Compound  Space group  Theory  Result
CdCuSi  F4̄3m, no. 216  r2SCAN+D3(BJ)  unit-cell volume 207.4 Å³; number of atoms in the cell 12
VNbCN  I4₁md, no. 109  SevenNet-l3i5 (machine-learned potential)  volume of the conventional unit cell (Z = 4) 163.8 Å³